Simulation summary

| Compound | Symmetry | Method | Result |
|---|---|---|---|
| dimanganese arsenide | Pm | r²SCAN | electrons per atom (filled shells, Mn 3d) 5.6; band centre from the Fermi level (filled shells, Mn 3d) -3.33 eV; electrons per atom (filled shells, As 4s) 1.7; band centre from the Fermi level (filled shells, As 4s) -12.59 eV; electrons per atom (filled shells, As 4p) 4.2; band centre from the Fermi level (filled shells, As 4p) -4.73 eV |
| ScTaGe | P4/nmm | r²SCAN | electrons per atom (filled shells, Sc 3d) 1.8; band centre from the Fermi level (filled shells, Sc 3d) -1.81 eV; electrons per atom (filled shells, Ta 5d) 4.1; band centre from the Fermi level (filled shells, Ta 5d) -2.25 eV; electrons per atom (filled shells, Ge 4s) 1.4; band centre from the Fermi level (filled shells, Ge 4s) -9.15 eV |
| Pb2TmSbO6 | C2/c | r²SCAN | electrons per atom (filled shells, Pb 6s) 1.8; band centre from the valence band top (filled shells, Pb 6s) -5.48 eV; electrons per atom (filled shells, Pb 6p) 0.9; band centre from the valence band top (filled shells, Pb 6p) -2.82 eV; electrons per atom (filled shells, Tm 5d) 1.3; band centre from the valence band top (filled shells, Tm 5d) -3.53 eV |
| Y2TiPt3Ga4 | P-4m2 | r²SCAN | electrons per atom (filled shells, Ga 4s) 1.1; band centre from the Fermi level (filled shells, Ga 4s) -6.94 eV; electrons per atom (filled shells, Ga 4p) 2.3; band centre from the Fermi level (filled shells, Ga 4p) -3.17 eV |